compound; lab value; theory; calculated band gap E_g [eV]
theta-alumina; band gap 7.4 eV (θ); HSE06; 6.61